Computed values

Ba3 Ir1 La1 O6 (space group R-3c) by hybrid DFT (HSE06) => calculated smallest direct gap 3.14 eV, calculated band gap including spin-orbit coupling 2.76 eV, calculated lowest direct bandgap including spin-orbit interaction 2.87 eV
V5Pd (space group Cmmm), -0.75% uniaxial strain along [001] by DFT (r2SCAN) => calculated bandgap energy 0.0 eV
Fe2 Ga1 (space group I4/mcm) by PBEsol+SOC => electronic density of states near the Fermi level (within about 0.2 eV) 0.675 states/eV per atom, highest spin magnetic moment among all atomic sites 2.415 Bohr magnetons, largest absolute orbital contribution to an atom's magnetic moment 0.079 Bohr magnetons
WSi2/Si(001) Schottky junction, with Er segregation by r2SCAN with HSE06 band edges (remark: this method failed its lab check; 4f levels left out) => electron injection barrier 0.32 eV, hole injection barrier 0.80 eV
Co1 Mg2 Na3 O6 (space group C2/m) by r2SCAN+U => m*h,b 3.8 mₑ, effective hole mass along a direction 2° from the a axis 4.2 mₑ, hole mass 2° off the ab-plane normal 14 mₑ
Ge1 N1 Pd1 Sr1 (space group P4/nmm) by DFT (r2SCAN) => compression modulus 101 GPa
CsAuS (space group Cmcm) by r2SCAN+rVV10 => first-order pressure coefficient of the electronic gap -22.1 meV/GPa, calculated band gap volume deformation potential 0.42 eV, calculated logarithmic volume derivative of the minimum direct bandgap 0.36 eV, modulus of hydrostatic compression 19.1 GPa
ordered In0.5Al0.5Se (space group Cm) by r2SCAN+rVV10 => electric field gradient Vzz at In -3.60 ×10²¹ V/m², EFG asymmetry parameter η at the In site 0.97, In quadrupolar coupling constant CQ (absolute value) 67.2 MHz, maximum indium nuclear quadrupole resonance (NQR) frequency 10.3 MHz
Pr1 Rh2 Th1 (space group Amm2) by DFT (r2SCAN) => volumetric mass density 10.43 g/cc, formation energy with respect to competing phases 9 meV/atom, total density of states (TDOS) at EF 0.61 per eV per atom
Ge1 Se24 Sn11 (space group P-3m1) by DFT (r2SCAN) => modulus of rigidity 24 GPa, E 59 GPa
In1 Ni2 Rh1 Sc4 (space group R-3m) by DFT (r2SCAN) => plasma frequency 2.14 eV, rms Fermi velocity ⟨v_F²⟩^(1/2) 3.26 ×10⁵ m/s, ρ0λ product 39.0 ×10⁻¹⁶ Ω m², minimum plasma energy ħω_p 2.06 eV, highest plasma frequency ωp in any direction 2.29 eV, product of bulk resistivity and mean free path (ρ0λ) along the optimal axis 35.0 ×10⁻¹⁶ Ω m²
Rh3 Y1 Zr2 (space group P4/mmm) by DFT (PBEsol) => compression modulus 142 GPa
Ga2 O6 Sr3 (space group I4/mmm) by DFT (r2SCAN) => V/N 14 Å³/atom
Cu1 Ir1 Pd1 S4 (space group Imma) by DFT (r2SCAN) => 3d-projected local density of states at the Fermi level per eV per copper atom 0.083, 4d-projected local density of states at the Fermi level per eV per palladium atom 0.12, 5d-projected local density of states at the Fermi level per eV per iridium atom 0.20, 3p-projected local density of states at the Fermi level per eV per sulfur atom 0.10
La6CoRu (space group R-3) by DFT (r2SCAN) => imaginary part of the interband dielectric function at 3 eV 14, imaginary part of the interband dielectric function at 5 eV 4.5
Zn2Ge3O8 (space group P4332) by DFT (r2SCAN) => most intense Raman peak 770 cm^-1, Raman peak area percent (strongest line) 39, absolute Raman scattering efficiency of the strongest line 81 ×10⁻⁹ per cm per sr, summed Raman efficiency ΣS_i (all peaks) 210 ×10⁻⁹ per cm per sr, mean ε∞ 3.68